DFT results

| crystal | space group | case | theory | result |
|---|---|---|---|---|
| Sn2S3(001)/Sb2Te3(0001) stack | - | - | r2SCAN+rVV10 | ideal work of separation 0.25 J/m^2; shortest interfacial contact distance 3.56 Å; interface dipole potential 0.19 eV |
| Ni5 Po1 Se1 Ta1 | Cmcm | (010) surface, no spin | r2SCAN+rVV10 | surface energy 0.3 J/m^2 |
| Au2 Ce1 Si2 | I4/mmm | - | DFT (r2SCAN) | principal EFG component Vzz at the Si site 0.78 ×10²¹ V/m²; electric field gradient asymmetry η at the silicon nucleus 0.39 |
| I4 In1 Li1 | P21/c | - | r2SCAN shifted to the HSE06 gap + spin-orbit coupling | zero-frequency electronic refractive index 2.09; high-frequency dielectric constant 4.36; 589 nm refractive index 2.20; optical anisotropy Δn in the long-wavelength limit 0.088; optical anisotropy Δn (589 nm) 0.110; Abbe number (νd) 11 |